Computed values

HfIr3 (100) (Pm-3m) on CdZnTe2 (001) (P-4m2) [zincblende (100)] | r2SCAN+rVV10 | shortest film–substrate distance 2.49 Å | potential step due to the interface dipole 0.43 eV
monoclinic CuTeCl5 (C2), temperature: 300, bands: hse06, carriers: electrons, doping: 19 | strained cells' stresses (r2SCAN+U+rVV10) | longitudinal elastic modulus (AMSET input) 32 GPa
NiS6Br2 (P-1) | r2SCAN+rVV10 | E_above_hull 97 meV/atom | cohesive energy 3.06 eV atom⁻¹ | density ρ 3.35 g/cm³
orthorhombic Sc3InBN5 (Imm2) | DFT (PBEsol) (remark: doubtful) | mean electronic dielectric constant ε∞ 10.53 | zero-frequency electronic refractive index (directional average) 3.245
rhombohedral La2Mg15Al2 (R-3m) | r2SCAN meta-GGA | worst-axis ρ0λ 34.7 ×10⁻¹⁶ Ω m²
CoPO4 (Pna21) | r2SCAN+U | B/G 0.57 | longitudinal wave velocity 2.58 km s⁻¹ | transverse sound velocity 1.87 km s⁻¹ | average sound speed v_avg 2.02 km s⁻¹ | θD 237 K | amorphous limit of the lattice thermal conductivity 0.55 W/m-K
cubic sodium chlorate | r2SCAN meta-GGA (remark: signs depend on the cell's orientation) | electronic part of the linear electro-optic coefficient r41 0.23 pm/V
Ba5Ta2O9(O2) (C2/c) | r2SCAN meta-GGA | B/G 2.14 | longitudinal wave velocity 4.42 km s⁻¹ | transverse sound velocity 2.37 km s⁻¹ | average sound speed v_avg 2.65 km s⁻¹ | θD 312 K | amorphous limit of the lattice thermal conductivity 0.80 W/m-K
rhombohedral FrUBr6 (R-3m) | r2SCAN+U | E_above_hull 0.0 meV/atom | density ρ 4.54 g/cm³
orthorhombic GeSeS (Pmmn) | r2SCAN+D4 | modulus of elasticity in shear 16 GPa | Young's modulus E 41 GPa
orthorhombic RbSn3Sb3 (Pnma) | HSE06 hybrid DFT | calculated Eg^dir 1.03 eV | density ρ 5.14 g/cm³ | ΔE vs. competing phases -34 meV/atom
Cu4Zn2SiGeS8 (C2), +3% uniaxial strain along [010] | HSE06 hybrid DFT | V/N 18.7 Å³/atom
cubic Sc4MgRh (F-43m) | r2SCAN meta-GGA | minimum Sc–Rh interatomic distance 2.64 Å | first-neighbor distance r(Mg–Mg) 2.96 Å | minimum Sc–Mg interatomic distance 3.08 Å
AuCd2Zn (Fm-3m) | r2SCAN meta-GGA | spin polarization of the current (negative for minority spin) 0.00 % | ħω_p (minimum over directions) 8.91 eV | largest principal plasma frequency 8.91 eV | bulk resistivity times mean free path, ρ0λ 9.7 10⁻¹⁶ Ω m² | best-axis resistivity scaling figure of merit ρ0 × λ 9.7 10⁻¹⁶ Ω m² | (ρλ)_max (worst axis) 9.7 10⁻¹⁶ Ω m²
ZnSnAs2 (100) (I-42d) on Ba2MgWO6 (100) (Fm-3m) | r2SCAN+rVV10 | work of separation (WoS) 1.14 J/m^2 | shortest film–substrate distance 1.95 Å | potential step due to the interface dipole 2.28 eV
GeSe (R-3m) | HSE06, on the structure from r2SCAN+D4 | high-frequency dielectric constant (HSE06) 14.08